Computed values

PrPtSn (P-62m, No. 189), Mössbauer signal from 119Sn nuclei by r²SCAN => Sn isomer shift relative to CaSnO3 or SnO2 1.76 mm/s, quadrupole splitting (QS) at the Sn site -0.64 mm/s, electric field gradient Vzz at Sn 7.70 ×10²¹ V/m², EFG asymmetry parameter η at the Sn site 0.22
Y2Co2SnGeC (Cm, No. 8), Mössbauer signal from 119Sn nuclei by r²SCAN => Sn isomer shift relative to CaSnO3 or SnO2 1.77 mm/s, quadrupole splitting (QS) at the Sn site -1.06 mm/s, electric field gradient Vzz at Sn 12.8 ×10²¹ V/m², EFG asymmetry parameter η at the Sn site 0.07